Formula; Space group; Functional; Cell volume [Å³]; Number of formula units Z; Volume per atom [Å³]
tetragonal cesium beryllium oxide (Cs2BeO2); I4/mmm; MACE-MPA-0 (machine-learned potential); 257.6; 2; 25.76